Calculated properties

According to r²SCAN, Ag$_{2}$HfWO$_{6}$ (R3) has a unit-cell volume (hexagonal axes, Z = 3) of 408.2 Å³.

At the AM05 level, InBAs2 (R3m) shows a unit-cell volume (hexagonal axes, Z = 3) of 245.8 Å³.

According to PBE, B1 NdSe has a conventional cell volume of 213.8 Å³, a number of formula units Z of 4 and a volume per atom of 26.73 Å³.

At the PBEsol level, BaFeSbO$_{6}$ (P312) shows a unit cell volume (Z = 1) of 130.3 Å³.

At the r2SCAN+rVV10 level, Cs3Rb3Ta2Te10 (P-62m) shows a unit-cell volume of 683.1 Å³ and a number of atoms in the cell of 18.

At the GFN1-xTB (tight binding) level, SnSi5Ge6 (P3m1) shows a volume of the unit cell of 284.8 Å³ and a number of atoms in the cell of 12.

At the PBEsol level, Cr$_{3}$Sn (Pm$\bar{3}$n) shows a unit cell volume of 106.1 Å³ and a number of atoms in the cell of 8.

At the r²SCAN level, PdAuSn$_{2}$ (P$\bar{3}$m1) shows a unit cell volume of 85.24 Å³ and a number of formula units Z of 1.

According to r²SCAN, RbV$_{2}$TeO$_{8}$ (P$\bar{3}$) has a volume of the unit cell of 195.7 Å³ and a number of formula units Z of 1.

According to r2SCANh, alpha-MoO$_{3}$ (Pnma) has a unit-cell volume of 207.4 Å³, a number of formula units Z of 4 and a volume per atom of 12.96 Å³.

At the r2SCAN+SOC level, SrMgTiPt2 (I-4m2) shows a unit-cell volume (10 atoms) of 210.2 Å³.

According to HSE06, La$_{2}$PdCu (Fm$\bar{3}$m) has a conventional cell volume (16 atoms) of 399.4 Å³ and a volume per atom of 24.96 Å³.

At the r²SCAN level, K$_{2}$U$_{2}$MoO$_{10}$ (P2$_{1}$/c) shows a volume of the unit cell (Z = 4) of 1049 Å³.

According to BLYP, PtGe (P4/nmm) has a volume of the unit cell (Z = 2) of 71.97 Å³.

At the r2SCAN+rVV10 level, La2RuN3 (C2/c) shows a cell volume (Z = 8) of 730.6 Å³.

According to LDA, rock-salt ScN (Fm-3m) has a unit cell volume of 87.15 Å³ and a number of formula units Z of 4.